First-principles data

According to DFT-r2SCAN, MgGaAs [C2] has a theoretical least direct gap slope with log volume of -5.39 eV and a hydrostatic bulk modulus of 54.6 GPa.
According to DFT-r2SCAN, C10H9AgF3N3O3S [P-1] has a r2SCAN gap without the coupling of 3.54 eV.
According to DFT-PBEsol, Co3Cu3Pt [R3m] has a net moment of 0.72 μB/atom.
At the DFT-r2SCAN level, a (21-31) slab of O12VY6 [R-3] shows a surface energy of 0.67 J/m2.
According to DFT-r2SCAN, ordered ScSe0.25S0.75 [Pm-3m] has a net moment of 0.00 μB/atom.
According to r²SCAN+U, AlCoO6Te [C2/c] has a distance to the next valence band of its spin of 0.05 eV.
At the r²SCAN+rVV10 level, BiIrLa3O [P21/m] shows an elastic constant (C11) of 71.7 GPa, an elastic constant (C12) of 45.7 GPa, an elastic constant (C13) of 35.5 GPa, an elastic constant (C22) of 110 GPa, an elastic constant (C23) of 33.0 GPa and an elastic constant (C33) of 91.3 GPa.
At the r²SCAN+rVV10 level, Fm-3m Au(110) on Imma NiFe2O4(100) [spinel (110)] shows a shortest distance across of 2.20 Å and an interface dipole of -0.317 eV.
According to r²SCAN+SOC, a (11-20) slab of CuPt2Zn [R-3m] (slab thickness = 8.3 Å) has a density of states within about 0.2 eV of the Fermi level of 0.521 states/eV per atom.
According to r²SCAN+rVV10, BrCl5K6 [C2/m] has a field gradient Vzz (Br) of -0.156 ×10²¹ V/m², a field gradient's asymmetry (Br) of 0.21, a quadrupole coupling size (Br) of 1.16 MHz and a highest NQR line (Br) of 0.585 MHz.
At the DFT-HSE06 level, Br2Ge2O [C2/m] shows a theoretical band gap of 3.39 eV.
According to r²SCAN+rVV10, fluorite-type PtIn2(110)/orthorhombic TiSi(210), fit 4 has a work of separation of 2.01 J/m², a shortest distance across of 2.32 Å and a contact potential of 0.00169 eV.
At the r²SCAN+U level, O7Si2V2 [P-1] shows a volume of 10.8 Å³/atom.
At the r²SCAN+U level, Cr2O8SnTe [Cmmm] shows a bulk modulus of 215 GPa.
At the DFT-HSE06 level, CaAl12O19 [P63mc] shows a theoretical least direct gap of 6.39 eV and a theoretical band gap with spin-orbit coupling of 6.39 eV.
According to DFT-r2SCAN, a (1 1 4) slab of As2CuGa3Se2 [P-4m2] (top layer As2CuGa3Se2, then As2CuGa3Se2, from the bulk band edges) has a surface ionization energy of 4.80 eV.